* HP-Bi2O3: r2SCAN volume of the unit cell 321.0 Å³, number of formula units Z 4
* VPd3 (P63/mmc): LDA (remark: doubtful) volume of the unit cell 109.7 Å³, number of atoms in the cell 8
* Mg7In2 (P-31m, #162): r2SCAN volume of the unit cell 205.6 Å³, number of atoms in the cell 9, volume per atom 22.84 Å³
* laurite (RuS2): r2SCAN volume of the unit cell (Z = 4) 178.7 Å³
* MgZrN2 (I41/amd, #141): r2SCAN+rVV10 volume of the unit cell (Z = 4) 181.9 Å³
* LaCoPdP2 (P4/nmm, #129): r2SCAN volume of the unit cell (10 atoms) 162.6 Å³
* Hf3NbO8 (Cmmm, #65): LDA volume of the unit cell (24 atoms) 247.1 Å³, volume per atom 10.30 Å³
* Ti2AlSi3 (Amm2, #38): r2SCAN+rVV10 volume of the unit cell 173.4 Å³, number of formula units Z 2
* MgHf2O5 (Cmcm): PBEsol volume of the unit cell (32 atoms) 422.8 Å³
* Y2ZnSb (Amm2, #38): LDA volume of the unit cell 190.9 Å³, number of atoms in the cell 8
* Zr2VB6 (R-3m, #166): PBEsol volume of the unit cell (hexagonal axes, 27 atoms) 252.6 Å³
* MoGe (Pm-3m, #221): MS2 volume of the unit cell (2 atoms) 29.55 Å³
* Ba3Mn2Fe2O8 (P-4, #81): r2SCAN volume of the unit cell (15 atoms) 258.3 Å³
* Zn2SnSiN4 (Pm, #6): PBEsol volume of the unit cell 96.28 Å³, number of formula units Z 1
* Cs2Ce2TeS3 (P3m1): r2SCAN+rVV10 volume of the unit cell 269.8 Å³, number of atoms in the cell 8, volume per atom 33.72 Å³
* Na2AgF4 (Cmmm, #65): PBE volume of the unit cell 225.8 Å³, number of formula units Z 2, volume per atom 16.13 Å³